| crystal | symmetry | method | result |
|---|---|---|---|
| InTaTi$_4$ | C2/m, monoclinic | r2SCAN meta-GGA | maximum spin moment within an atomic sphere 0.66 μB |
| K$_2$GeTe$_3$O$_{12}$ | R$\bar{3}$m, rhombohedral | r2SCAN meta-GGA | principal EFG component V$_{zz}$ at the K site 0.35 ×10²¹ V/m²; K quadrupolar asymmetry parameter η$_Q$ 0.00; absolute value of the nuclear quadrupole coupling constant of potassium 0.512 MHz; highest ν$_{NQR}$(K) 0.256 MHz; principal EFG component V$_{zz}$ at the Ge site -0.59 ×10²¹ V/m²; Ge quadrupolar asymmetry parameter η$_Q$ 0.00 |